| Formula | Symmetry | Case | Theory | Remark | Result | measured |
|---|---|---|---|---|---|---|
| C7H7BrO | P21 | - | hybrid DFT (HSE06) | - | calculated bandgap energy 4.53 eV | - |
| monoclinic Zn6Cu3Pt | P21/m, No. 11 | - | DFT (r2SCAN) | - | 5d orbital population per Pt atom (occupied states) 9.4; platinum 5d band centre (filled states only, Fermi level at zero) -3.59 eV; 3d orbital population per Cu atom (occupied states) 9.8; copper 3d band centre (filled states only, Fermi level at zero) -3.41 eV; 3d orbital population per Zn atom (occupied states) 10; zinc 3d band centre (filled states only, Fermi level at zero) -7.82 eV | - |
| tetragonal PdNiGe | P4/nmm, No. 129 | - | DFT (r2SCAN) | - | modulus of the germanium nuclear quadrupole coupling e²Qq/h 17.4 MHz; maximum germanium nuclear quadrupole resonance (NQR) frequency 2.90 MHz | - |
| junction between Hg0.625Zn0.0625Cd0.3125S and ZnSeTe (Te content 43.75%), pseudomorphic on InP(001) | - | - | HSE06 + SOC | - | conduction band offset of the second layer with respect to the first layer 1.510 eV; valence band offset of the first layer with respect to the second layer -0.577 eV; calculated Eg(first layer) 0.953 eV; calculated Eg(second layer) 1.885 eV | - |
| NH6PO4 | I-42d | - | DFT (r2SCAN) | - | formation enthalpy -1.26 eV atom⁻¹ | formation enthalpy -346.75 kcal/mol (298 K) |
| GeSi2O6 | C2/c | interstitial O | r2SCAN with HSE06 band edges | - | (+/0) thermodynamic transition level above the valence band edge 1.24 eV; (+/0) thermodynamic transition level below the conduction band edge 5.39 eV; (0/-) thermodynamic transition level above the valence band edge 3.75 eV; (0/-) thermodynamic transition level below the conduction band edge 2.88 eV; (-/2-) thermodynamic transition level above the valence band edge 4.30 eV; (-/2-) thermodynamic transition level below the conduction band edge 2.33 eV | - |
| Mg2Au4ZnAl | R-3m | - | DFT (r2SCAN) | - | shear modulus μ 25.7 GPa; modulus of elasticity in tension 71.6 GPa; Poisson's ratio σ 0.39; ρ 11.6 g/cm3; bulk modulus 112 GPa; elastic anisotropy (universal index) 5.3 | - |
| Mg2ZrNi9 | R-3m | Hf substituting for Zr, 1 in 4 | DFT-PBEsol | - | unit-cell edge length a 4.707 angstrom; unit cell dimension c 23.36 angstrom; avg. dopant–NN distance (20 neighbors) 2.981 angstrom; relative variation of the volume per atom -0.099 % | - |
| cubic AlCoNbLi | P-43m, No. 215 | - | LAK | doubtful: it includes the strain energy of another functional's geometry | energy per atom referenced to the F-43m atomic arrangement 204.2 meV atom⁻¹ | - |
| cubic Ga4Mn | Im-3m, No. 229 | biaxially strained by +1% in the (111) plane | DFT-PBEsol | - | net magnetization 0.00 μB/atom | - |
| Sc2Zr2Co2In5 | P2/m | - | DFT (r2SCAN) | - | elastic constant C11 147 GPa; elastic constant C12 57.4 GPa; elastic constant C13 56.0 GPa; elastic constant C22 140 GPa; elastic constant C23 52.4 GPa; elastic constant C33 155 GPa | - |
| monoclinic RhTlF5 | C2/c, No. 15 | - | r2SCAN shifted to the HSE06 gap | - | refractive index nb at 589 nm 2.03; 589 nm index of refraction with vibration direction approximately normal to (100) 2.12; RI at 589 nm (7° from the c axis) 2.13 | - |
| triclinic ordered Ga1.75Al0.25O3 | P-1, No. 2 | - | DFT (r2SCAN) | - | percent expansion of the a axis for 1% volume expansion 0.34; percentage b-axis strain at 1% volumetric strain 0.38; Δc/c (%) per 1% ΔV/V 0.29 | - |
| hexagonal Sn3Zr5Si | P63/mcm, No. 193 | Ga_Si, 1-in-4 replacement | DFT (LDA) | doubtful: it includes the strain energy of another functional's geometry | energy of substitution 0.48 eV | - |
| monoclinic OsCaLi2O6 | P21/c, No. 14 | - | hybrid DFT (HSE06) | - | calculated direct band gap 2.22 eV; calculated energy gap including spin-orbit interaction 1.91 eV; calculated spin-orbit-corrected direct band-gap energy 2.11 eV | - |
| rhombohedral Sc2YN | R-3m, No. 166 | - | DFT (r2SCAN) | - | reflection dip wavelength λ_dip 500 nm; reflectance at the dip minimum 34 % | - |